First-principles data

Within r2SCAN+rVV10, In2TiTa2Se6 in C2/m is found to have an imaginary dielectric function ε_2 (interband only) at 0.5 eV of 27, an imaginary dielectric function ε_2 (interband only) at 0.75 eV of 14, an imaginary dielectric function ε_2 (interband only) at 1 eV of 11, an imaginary dielectric function ε_2 (interband only) at 1.25 eV of 11, an imaginary dielectric function ε_2 (interband only) at 1.5 eV of 11 and an imaginary dielectric function ε_2 (interband only) at 2 eV of 11.
Migration of the Sb interstitial in La2O3 in No. 164 (hexagonal, 5+ charge state) was studied in HSE06, where its barrier to migration along the (0 0 1) plane equals 2.08 eV.